Formula & Symmetry & Theory & Result \\
\hline
MgZn6Se6Te & R3m & PET-OMat-S+D3(BJ) (machine-learned potential) & unit cell volume (hexagonal axes, 42 atoms) 1004 Å³; volume per atom 23.90 Å³ \\
ZrSnPt$_3$Se$_{10}$ & P3m1, trigonal & rVV10 & unit cell volume 354.8 Å³; number of atoms in the cell 15 \\
Sr$_2$NF & R$\bar{3}$m, rhombohedral & HSE06 hybrid DFT & unit cell volume (hexagonal axes, Z = 3) 227.4 Å³ \\
rock-salt ScBi & Fm$\bar{3}$m, cubic & PET-OMat-S (machine-learned potential) & unit cell volume (8 atoms) 220.4 Å³ \\
ZrTa$_3$Si$_4$ & Pmm2, orthorhombic & DFT (PBE) & unit cell volume 132.9 Å³; number of formula units Z 1; volume per atom 16.62 Å³ \\
rock-salt LaS & Fm-3m & r2SCAN meta-GGA & unit cell volume 203.7 Å³; number of atoms in the cell 8 \\
YAlSi & P$\bar{6}$m2, hexagonal & DFT (PBEsol) & unit cell volume (Z = 1) 58.52 Å³; volume per atom 19.51 Å³ \\
HfS$_2$ & C2/m, monoclinic & optB88-vdW & unit cell volume 396.8 Å³; number of atoms in the cell 18; volume per atom 22.04 Å³ \\
zinc-blende Si$_{0.5}$Ge$_{0.5}$ & - & DFT (PBE) & unit cell volume 177.1 Å³; number of atoms in the cell 8 \\
BaAl$_2$O$_4$ & Ama2, orthorhombic & r2SCAN meta-GGA & unit cell volume 415.5 Å³; number of atoms in the cell 28 \\
L10 TaIr & - & TPSS & unit cell volume (2 atoms) 31.79 Å³ \\
ZnSiN$_2$ & R3m, rhombohedral & SevenNet-l3i5 (machine-learned potential) & unit cell volume (hexagonal axes) 128.6 Å³; number of atoms in the cell 12 \\
HfZrAs2P2 & Pm & PET-MAD-S 1.6 (machine-learned potential) & unit cell volume (12 atoms) 214.2 Å³ \\
Sc$_2$Si & P2/c, monoclinic & r2SCAN meta-GGA & unit cell volume 1586 Å³; number of atoms in the cell 78 \\
monoclinic MgWO$_4$ & - & HSE06 hybrid DFT & unit cell volume (Z = 2) 131.3 Å³ \\
TaRhCu$_4$ & F$\bar{4}$3m, cubic & r2SCAN+rVV10 & unit cell volume 298.6 Å³; number of atoms in the cell 24 \\
ordered In$_{0.8}$Al$_{0.1}$Ga$_{0.1}$P$_{0.4}$Sb$_{0.6}$ & C2, monoclinic & r2SCAN meta-GGA & unit cell volume 1197 Å³; number of atoms in the cell 40 \\
MgPdGa & I4mm, tetragonal & DFT (PBEsol) & unit cell volume (6 atoms) 94.36 Å³; volume per atom 15.73 Å³ \\
NaGaTe2 & C2/m & PET-MAD-S 1.6 (machine-learned potential) & unit cell volume 220.8 Å³; number of formula units Z 2 \\
Mg$_3$SiPN$_5$ & P2$_1$/c, monoclinic & r2SCAN+rVV10 & unit cell volume 427.6 Å³; number of formula units Z 4; volume per atom 10.69 Å³ \\
CaNi & P6$_3$/mmc, hexagonal & DFT (PBEsol) & unit cell volume 84.29 Å³; number of formula units Z 2; volume per atom 21.07 Å³ \\
DyGa$_6$ & P4/nbm, tetragonal & r2SCAN meta-GGA & unit cell volume 262.6 Å³; number of atoms in the cell 14 \\
ScZrO & P4/nmm & SevenNet-0 (machine-learned potential) & unit cell volume 92.86 Å³; number of atoms in the cell 6; volume per atom 15.48 Å³ \\
SrLa$_2$NbO$_6$ & R$\bar{3}$, rhombohedral & DFT (PBEsol) & unit cell volume (hexagonal axes) 453.3 Å³; number of atoms in the cell 30; volume per atom 15.11 Å³ \\
CrHfO5 & P-1 & r2SCAN+rVV10 & unit cell volume (28 atoms) 367.4 Å³ \\
Sr2CaZr2O7 & I4mm & SevenNet-0 (machine-learned potential) & unit cell volume 363.7 Å³; number of atoms in the cell 24; volume per atom 15.15 Å³ \\
Si$_5$Ge$_2$C & P$\bar{4}$2m, tetragonal & PET-OMAD-S (machine-learned potential) & unit cell volume 141.2 Å³; number of formula units Z 1 \\
Tl2BiF5 & Amm2 & r2SCAN+rVV10 & unit cell volume (Z = 2) 293.6 Å³ \\
TiCu4Al & Cmmm & PET-MAD-S 1.6 (machine-learned potential) & unit cell volume (12 atoms) 152.1 Å³; volume per atom 12.67 Å³ \\
CaPdF$_6$ & R$\bar{3}$, rhombohedral & r2SCAN meta-GGA & unit cell volume (hexagonal axes) 341.3 Å³; number of atoms in the cell 24; volume per atom 14.22 Å³ \\
TaNSe & P21/c & PET-OMat-S (machine-learned potential) & unit cell volume 177.3 Å³; number of formula units Z 4 \\
half-Heusler HfPdSn & F$\bar{4}$3m, cubic & DFT (PBEsol) & unit cell volume 248.0 Å³; number of atoms in the cell 12 \\